## In(101)/La2SiO5(−101) (X1 oxyorthosilicate type) stack
r²SCAN+rVV10 results
spacing: 2.28 Å

## Zn(0001) on Y2O3(110) (bixbyite structure)
r²SCAN+rVV10 results
spacing: 2.48 Å

## Na(110) on ZrO2(001) (tetragonal zirconia structure)
r²SCAN+rVV10 results
spacing: 1.61 Å

## Li(110) on Hf-ended SrHfO3(101) (orthorhombic perovskite structure)
r²SCAN+rVV10 results
spacing: 1.77 Å

## Rh(001)/Hf-terminated SrHfO3(101) (orthorhombic perovskite type) stack
r²SCAN+rVV10 results
spacing: 2.03 Å

## Cu(001) on AlF3(01−12) (rhombohedral trifluoride structure)
r²SCAN+rVV10 results
spacing: 2.06 Å

## Mg(0001)/AlN(10−10) (wurtzite type) stack
r²SCAN+rVV10 results
spacing: 2.34 Å

## Os(0001)/Pb-terminated PbTiO3(100) (tetragonal perovskite type) stack
r²SCAN+rVV10 results
spacing: 2.26 Å

## Mo(110)/TiO2(110) (brookite structure) stack
r²SCAN+rVV10 results
spacing: 1.88 Å

## Hf(0001) on YF3(111) (β-YF3 structure)
r²SCAN+rVV10 results
spacing: 1.42 Å

## Na(110) on MgO(110) (rock salt structure)
r²SCAN+rVV10 results
spacing: 1.85 Å

## Mo(110)/ZrSiO4(100) (zircon type) stack
r²SCAN+rVV10 results
spacing: 1.95 Å